Calculated properties

MgHfNbC in P2/m
functional: optB88-vdW
volume of the unit cell: 136.8 Å³
number of atoms in the cell: 8

GaAlTe2Se in Cm
functional: DFT-r2SCAN
volume of the unit cell (Z = 2): 300.2 Å³

Pd5Ni2 in I4/mmm
functional: SevenNet-0 (machine-learned potential)
volume of the unit cell: 198.0 Å³
number of atoms in the cell: 14

Ti$_2$Co in I4/mcm
functional: PET-OMAD-S (machine-learned potential)
volume of the unit cell (12 atoms): 171.4 Å³
volume per atom: 14.28 Å³